{"compound": "CrCo2In", "space_group": "Fm-3m, cubic", "method": "PBEsol+SOC", "remark": "other calculations of this phase find no net moment", "total magnetic moment per formula unit [Bohr magnetons]": 3.14}
{"compound": "Cu4H", "space_group": "Pm-3m, cubic", "method": "r2SCAN", "magnetic moment per formula unit [μB]": 0.00}
{"compound": "V5B2Te", "space_group": "I4/mcm, tetragonal", "method": "r2SCAN", "total magnetic moment per formula unit [Bohr magnetons]": 0.00}
{"compound": "Ti2ON2", "space_group": "C2/c", "method": "r2SCAN", "total spin moment per formula unit [μB]": 0.00}
{"compound": "Ir2Sb", "space_group": "Fm-3m, cubic", "method": "PBE", "magnetic moment per formula unit [μB]": 0.00}
{"compound": "Hf2ZrVTiN5", "space_group": "Imm2, orthorhombic", "method": "LAK", "total magnetic moment [μB/formula unit]": 0.17}
{"compound": "La4PdAg3", "space_group": "Pmm2, orthorhombic", "method": "r2SCAN", "total spin moment [μB per formula unit]": 0.62}
{"compound": "Ba2RuAlO6", "space_group": "Fm-3m, cubic", "method": "r²SCAN+D3(BJ)-ATM", "remark": "not the ground state", "total moment μ_tot [μB per formula unit]": 3.0}
{"compound": "LaAgCd", "space_group": "P-6m2, hexagonal", "method": "r2SCAN", "total magnetic moment [μB/formula unit]": 0.00}
{"compound": "HfGeTe4", "space_group": "Cmc21, orthorhombic", "method": "vdW-DF3-opt2", "magnetic moment [μB per formula unit]": 0.00}
{"compound": "LiUN2", "space_group": "I41/amd", "method": "TASK", "remark": "other calculations of this phase find no net moment", "net moment per formula unit [μB]": 1.00}
{"compound": "Mn2Pd4AlSb", "space_group": "P4/mmm", "method": "r2SCAN", "total magnetic moment per formula unit [μB]": 8.54}
{"compound": "ZrMoSb4", "space_group": "Cm, monoclinic", "method": "r2SCAN", "total magnetic moment per formula unit [Bohr magnetons]": 0.00}
{"compound": "LiFeCr2O6", "space_group": "R3", "method": "r²SCAN+U", "remark": "the magnetic order is undecided", "total moment μ_tot [μB per formula unit]": 1.0}
{"compound": "BaFe2HfO6", "space_group": "P4/mmm, tetragonal", "method": "PBEsol", "remark": "another spin order may be lower", "total magnetic moment [μB/formula unit]": 3.92}
{"compound": "Hf3Ti2Pt3C", "space_group": "Cmcm, orthorhombic", "method": "r2SCAN", "magnetic moment [μB/formula unit]": 0.00}
{"compound": "Bi2TeO6", "space_group": "Cmce, orthorhombic", "method": "r2SCAN", "magnetic moment per formula unit [μB]": 0.00}
{"compound": "Ba8HfW16O51(TeO3)7", "space_group": "Cm, monoclinic", "method": "r2SCAN", "magnetic moment [μB per formula unit]": 0.00}
{"compound": "Cs2PuBr6", "space_group": "P-3m1", "method": "HISS", "remark": "another spin order may be lower", "magnetic moment [μB/formula unit]": 4.00}
{"compound": "Be2GeSiN4", "space_group": "C2221, orthorhombic", "method": "r2SCAN", "net moment [μB/formula unit]": 0.00}
{"compound": "yttrium orthoferrite", "space_group": "R-3, rhombohedral", "method": "r2SCAN", "total magnetic moment per formula unit [μB]": 0.00}
{"compound": "KCuZnTiSe3S", "space_group": "P1, triclinic", "method": "r2SCAN", "net magnetic moment [μB per formula unit]": 0.00}
{"compound": "TlAgHgO2", "space_group": "C2/c, monoclinic", "method": "r²SCAN+rVV10", "magnetic moment [μB/formula unit]": 0.00}
{"compound": "yttrium oxyfluoride", "space_group": "Pnma, orthorhombic", "method": "r2SCAN", "net moment per formula unit [μB]": 0.00}
{"compound": "Y2PtGe6", "space_group": "Cm, monoclinic", "method": "r2SCAN", "net magnetic moment [μB/formula unit]": 0.00}
{"compound": "ZrMoP", "space_group": "P-62m, hexagonal", "method": "PBE", "magnetic moment per formula unit [μB]": 0.00}
{"compound": "Nb2VCr2N5", "space_group": "R3m, rhombohedral", "method": "r2SCAN", "remark": "another spin order may be lower", "total magnetic moment per formula unit [Bohr magnetons]": 5.24}
{"compound": "CsTlSe2", "space_group": "I-4m2, tetragonal", "method": "HSEsol", "magnetic moment [μB/formula unit]": 0.00}
{"compound": "TaCoGe", "space_group": "F-43m, cubic", "method": "r2SCAN", "net moment per formula unit [μB]": 0.00}
{"compound": "Mn2FeGaAl2", "space_group": "Amm2, orthorhombic", "method": "r2SCAN", "net magnetic moment [μB/formula unit]": 0.00}
{"compound": "Co4GaAlSn2", "space_group": "Pmmm, orthorhombic", "method": "PBEsol", "remark": "another spin order may be lower", "magnetic moment per formula unit [μB]": 2.48}
{"compound": "Ni5Co3Cu3", "space_group": "Cm, monoclinic", "method": "mBEEF", "remark": "another spin order may be lower", "total magnetic moment [μB/formula unit]": 8.72}